Calculated properties

Au3Pb (Pmmn) was studied in DFT-PBE (remark: doubtful: it relaxed to a cell whose proportions differ from the given one's by over 8%), where its unit cell volume equals 173.0 Å³ and its number of formula units Z equals 2.